DFT results

NaAu2 in Fd-3m by PET-MAD-S 1.6 (machine-learned potential) -> unit-cell volume 487.2 Å³, number of atoms in the cell 24, volume per atom 20.30 Å³
cubic perovskite AlLaO₃ by vdW-DF -> unit-cell volume 57.13 Å³, number of atoms in the cell 5
molybdenum disilicide (MoSi₂) in P4/mmm, #123 by r2SCAN+SOC -> unit-cell volume 49.03 Å³, number of atoms in the cell 3
Co5 Ni1 Pt4 in Pmmm, #47 by DFT-LDA -> unit-cell volume 121.1 Å³, number of formula units Z 1
InSe in Pnnm by DFT-LDA -> unit-cell volume (Z = 4) 199.2 Å³, volume per atom 24.90 Å³
In3 Li2 in P4/m, #83 by DFT (PBEsol) -> unit-cell volume 206.6 Å³, number of atoms in the cell 10
Ca2 N1 Sb1 Sr1 in P4/mmm, #123 by DFT-LDA -> unit-cell volume (5 atoms) 115.5 Å³
W2CrMoO12 in Pmm2 by DFT (PBEsol) -> unit-cell volume 217.9 Å³, number of atoms in the cell 16
Li5MnI8 in Cmmm by r2SCAN+U+rVV10 -> unit-cell volume (28 atoms) 822.1 Å³
Fe5 O8 in C2/m, #12 by r2SCAN+U -> unit-cell volume 285.2 Å³, number of formula units Z 2, volume per atom 10.97 Å³
BaSrO2 in P4/mmm by DFT-LDA -> unit-cell volume 73.44 Å³, number of formula units Z 1
WCu in P4/nmm by PET-OMat-S (machine-learned potential) -> unit-cell volume 57.31 Å³, number of atoms in the cell 4, volume per atom 14.33 Å³
Be1 P4 Si2 Zn1 in I4̄, #82 by r2SCAN meta-GGA -> unit-cell volume 284.6 Å³, number of formula units Z 2
In2 Mg1 Te3 in Immm, #71 by r2SCAN+rVV10 -> unit-cell volume (Z = 2) 343.3 Å³
Cd1 Hf1 N2 in I4̄2d, #122 by DFT (PBEsol) -> unit-cell volume 244.2 Å³, number of formula units Z 4
tungsten mononitride (WN) in P6₃/mmc, #194 by PET-OMat-S (machine-learned potential) -> unit-cell volume 82.40 Å³, number of formula units Z 4, volume per atom 10.30 Å³
Hf2SbN2 in P-3m1 by r2SCAN meta-GGA -> unit-cell volume 82.15 Å³, number of formula units Z 1
tin carbide (SnC) in P6₃mc, #186 by optB88-vdW -> unit-cell volume (8 atoms) 134.4 Å³
K3 Na1 Se2 in P2₁/m, #11 by r2SCAN+rVV10 -> unit-cell volume 362.6 Å³, number of formula units Z 2
Cd1 Co3 Ge2 in P6/mmm, #191 by MACE-MPA-0 (machine-learned potential) -> unit-cell volume 89.39 Å³, number of atoms in the cell 6
Co4GeSi3 in R3 by GFN1-xTB (tight binding) -> unit-cell volume (hexagonal axes) 278.5 Å³, number of formula units Z 3
Lu2O3 in Ia-3 by optB88-vdW -> unit-cell volume (80 atoms) 1131 Å³
Rh2Pd3Bi4 in Amm2 by r2SCAN+rVV10 -> unit-cell volume 1476 Å³, number of formula units Z 8
Ag2 Al1 in I4/mmm, #139 by SevenNet-0 (machine-learned potential) -> unit-cell volume 102.0 Å³, number of formula units Z 2
LaMnRuGe2 in I-4m2 by r2SCAN meta-GGA -> unit-cell volume (10 atoms) 188.4 Å³
Mo2 S1 Se1 Te2 in P3m1, #156 by PBE+D3(BJ) -> unit-cell volume 126.2 Å³, number of formula units Z 1
Au4 Ba3 Ca4 in Immm, #71 by r2SCAN+rVV10 -> unit-cell volume (Z = 2) 712.6 Å³
Ge2N2O in I4/mmm by DFT (PBEsol) -> unit-cell volume (10 atoms) 132.6 Å³
Co4 Ga1 Mn2 Sb1 in P4/mmm, #123 by r2SCAN meta-GGA -> unit-cell volume (8 atoms) 98.56 Å³
Ge1 La4 Sn3 in Cm, #8 by r2SCAN meta-GGA -> unit-cell volume 496.2 Å³, number of formula units Z 2
V4C3Te in P63/mmc by r2SCAN meta-GGA -> unit-cell volume 179.8 Å³, number of atoms in the cell 16
HfTiC2 in P4/mmm by DFT (PBEsol) -> unit-cell volume 44.64 Å³, number of atoms in the cell 4